Simulation summary

MnZn4Cd2 [I4/mmm] by PBEsol+DMFT (remark: not the ground state) → Sommerfeld coefficient γ 12.404 mJ/(mol K²)
V2BC [Amm2] by PBEsol+DMFT → Sommerfeld coefficient γ 6.080 mJ/(mol K²)